{"formula": "lutetium(III) telluride (Lu2Te3)", "sg": "No. 148", "case": "(11-20)-oriented surface, 11.0 Å thick layer", "xc": "optB88-vdW", "surface electron affinity [eV]": 4.58}
{"formula": "Cs2WO2F4(010) slab", "sg": "No. 12", "case": "6.1 Å thick layer", "xc": "hybrid DFT (HSE06)", "surface electron affinity [eV]": 1.99}